Q: What does r2SCAN give for Ca8Mg2Pd in C2/m?
A: The single-crystal elastic constant C11 is 32.7 GPa, the single-crystal elastic constant C12 is 15.5 GPa, the single-crystal elastic constant C13 is 19.5 GPa, the single-crystal elastic constant C22 is 39.8 GPa, the single-crystal elastic constant C23 is 12.2 GPa and the single-crystal elastic constant C33 is 42.0 GPa.

Q: What does r2SCAN give for Ti4Mn2Ga5 in P2/m?
A: The single-crystal elastic constant C11 is 210 GPa, the single-crystal elastic constant C12 is 68.7 GPa, the single-crystal elastic constant C13 is 60.9 GPa, the single-crystal elastic constant C22 is 169 GPa, the single-crystal elastic constant C23 is 74.9 GPa and the single-crystal elastic constant C33 is 193 GPa.

Q: What does r2SCAN give for FeLaSi2 in P21/m?
A: The single-crystal elastic constant C11 is 187 GPa, the single-crystal elastic constant C12 is 65.6 GPa, the single-crystal elastic constant C13 is 47.1 GPa, the single-crystal elastic constant C22 is 163 GPa, the single-crystal elastic constant C23 is 58.9 GPa and the single-crystal elastic constant C33 is 160 GPa.

Task: estimate the r2SCAN result for CoScZr in Cm.
Answer: single-crystal elastic constant C44 41.9 GPa, single-crystal elastic constant C55 49.8 GPa, single-crystal elastic constant C66 42.8 GPa, single-crystal elastic constant C15 0.7 GPa, single-crystal elastic constant C25 -1.9 GPa and single-crystal elastic constant C35 6.4 GPa

Q: What does r2SCAN give for Y2Ru3Pd in R-3m?
A: The single-crystal elastic constant C11 is 257 GPa, the single-crystal elastic constant C12 is 169 GPa, the single-crystal elastic constant C13 is 102 GPa, the single-crystal elastic constant C33 is 243 GPa, the single-crystal elastic constant C44 is 62.8 GPa and the single-crystal elastic constant C14 is 14.2 GPa.

Task: estimate the r2SCAN result for Na4RuH6 in R-3c.
Answer: single-crystal elastic constant C11 58.1 GPa, single-crystal elastic constant C12 11.6 GPa, single-crystal elastic constant C13 1.3 GPa, single-crystal elastic constant C33 73.6 GPa, single-crystal elastic constant C44 11.4 GPa and single-crystal elastic constant C14 -3.5 GPa

Task: estimate the r2SCAN+rVV10 result for AgCu3In4Te8 in P1.
Answer: single-crystal elastic constant C24 -6.9 GPa, single-crystal elastic constant C25 -0.1 GPa, single-crystal elastic constant C26 0.0 GPa, single-crystal elastic constant C34 7.1 GPa, single-crystal elastic constant C35 -0.1 GPa and single-crystal elastic constant C36 0.0 GPa

Q: What does r2SCAN+rVV10 give for Ag2Au3S3 in C2?
A: The single-crystal elastic constant C11 is 102 GPa, the single-crystal elastic constant C12 is 37.3 GPa, the single-crystal elastic constant C13 is 59.8 GPa, the single-crystal elastic constant C22 is 38.3 GPa, the single-crystal elastic constant C23 is 30.0 GPa and the single-crystal elastic constant C33 is 57.1 GPa.